Calculated properties

| Compound | Symmetry | Case | Method | Remark | Result |
|---|---|---|---|---|---|
| CaPtGa6 | P4/mmm | - | MACE-MPA-0 (machine-learned potential) | - | shear modulus (Hill average) 25.15 GPa; Young's modulus (Hill average) 66.59 GPa; elastic constant C11 91.44 GPa; elastic constant C12 36.72 GPa; elastic constant C13 53.35 GPa; elastic constant C33 103.8 GPa |
| Ba2PbS3 | P-3m1 | - | r2SCAN meta-GGA | - | shear modulus (Hill average) 26.28 GPa; Young's modulus (Hill average) 66.84 GPa; elastic constant C11 81.43 GPa; elastic constant C12 27.46 GPa; elastic constant C13 37.11 GPa |
| MgHf4N5 | I4/m | - | MACE-MPA-0 (machine-learned potential) | - | shear modulus (Hill average) 135.7 GPa; Young's modulus (Hill average) 342.3 GPa; elastic constant C11 421.9 GPa; elastic constant C12 146.1 GPa; elastic constant C13 142.8 GPa; elastic constant C33 442.3 GPa |
| Ti2Mo5 | I4/mmm | - | SevenNet-l3i5 (machine-learned potential) | - | shear modulus (Hill average) 40.23 GPa; Young's modulus (Hill average) 113.2 GPa; elastic constant C11 278.5 GPa; elastic constant C12 157.6 GPa; elastic constant C13 172.6 GPa; elastic constant C33 259.6 GPa |
| TiCu3 | Pm-3m | using the TiPd3 cell parameters | MACE-MPA-0 (machine-learned potential) | - | shear modulus (Hill average) 20.49 GPa; Young's modulus (Hill average) 55.19 GPa; elastic constant C11 73.59 GPa; elastic constant C12 53.39 GPa; elastic constant C44 32.77 GPa; Poisson's ratio (Hill average) 0.347 |
| Ga3Al5PAs7 | Pm | - | MACE-MPA-0 (machine-learned potential) | - | shear modulus (Hill average) 35.82 GPa; Young's modulus (Hill average) 93.27 GPa; Poisson's ratio (Hill average) 0.302; Vickers hardness (empirical estimate) 5.408 GPa; longitudinal speed of sound in a polycrystal 5.596 km/s; transverse speed of sound in a polycrystal 2.980 km/s |
| AlCoRhNi | Pmmm | - | r2SCAN meta-GGA | doubtful | shear modulus (Hill average) 77.26 GPa; Young's modulus (Hill average) 205.2 GPa; Poisson's ratio (Hill average) 0.328; longitudinal speed of sound in a polycrystal 6.004 km/s; transverse speed of sound in a polycrystal 3.040 km/s; elastic Debye temperature 439.6 K |
| Y4Ge2Br3Cl | Cm | - | rVV10 | - | shear modulus (Hill average) 16.10 GPa; Young's modulus (Hill average) 40.99 GPa; highest zone-centre vibration of the computed cell 218.3 cm⁻¹; energy of mixing from Y2GeCl2 and Y2GeBr2 in the P-3m1 structure 1.642 meV/atom; Poisson's ratio (Hill average) 0.273 |
| LaCu4Sn2 | I4/mcm | using the SrCu4Sn2 cell parameters | PET-OMat-S (machine-learned potential) | - | shear modulus (Hill average) 35.29 GPa; Young's modulus (Hill average) 92.30 GPa; elastic constant C11 137.1 GPa; elastic constant C12 31.29 GPa; elastic constant C13 56.24 GPa; elastic constant C33 170.8 GPa |
| Pb4ZnS2Se3 | R-3m | - | DFT (PBEsol) | doubtful: the cell is unstable against strain in DFT | shear modulus (Hill average) 15.63 GPa; Young's modulus (Hill average) 43.16 GPa; elastic constant C11 73.40 GPa; elastic constant C12 58.51 GPa; elastic constant C13 48.22 GPa; elastic constant C33 87.84 GPa |
| Li2InGaSe4 | I-42m | - | PET-OMAD-S (machine-learned potential) | - | shear modulus (Hill average) 10.72 GPa; Young's modulus (Hill average) 26.29 GPa; Poisson's ratio (Hill average) 0.226; longitudinal speed of sound in a polycrystal 2.577 km/s; transverse speed of sound in a polycrystal 1.532 km/s; elastic Debye temperature 176.6 K |
| ZnSc2SnO6 | R3 | - | MACE-MPA-0 (machine-learned potential) | - | shear modulus (Hill average) 59.80 GPa; Young's modulus (Hill average) 157.4 GPa; elastic constant C11 252.0 GPa; elastic constant C12 123.8 GPa; elastic constant C13 85.74 GPa; elastic constant C33 207.1 GPa |